Q: What does Boltzmann equation in the hybrid HSE06 give for SrAlO(BO3) in Cccm?
A: The coherence (tunnelling) conductivity normalised to total κL at room temperature (HSE06 + BTE) is 21.61 %, the highest-to-lowest directional ratio of lattice thermal conductivity κl at room temperature obtained by solving the BTE with HSE06 is 2.91, the HSE06 lattice thermal conductivity along the least conductive direction at room temperature is 1.04 W/m·K, the mean relative phonon linewidth at room temperature (BTE, HSE06) is 3.87 % and the average κL at room temperature (HSE06, BTE) is 1.91 W/m·K.

Q: What does Boltzmann equation in the hybrid HSE06 give for C40 CrSi2 in P6222?
A: The coherence (tunnelling) conductivity normalised to total κL at room temperature (HSE06 + BTE) is 1.32 %, the highest-to-lowest directional ratio of lattice thermal conductivity κl at room temperature obtained by solving the BTE with HSE06 is 1.40, the smallest principal value of the HSE06 BTE lattice thermal conductivity tensor at room temperature is 24.81 W/m·K, the mean relative phonon linewidth at room temperature (HSE06) is 0.3 % and the average κL at room temperature (HSE06, BTE) is 28.10 W/m·K.
Experimentally, it has a thermal conductivity of 6.28 W/(m K).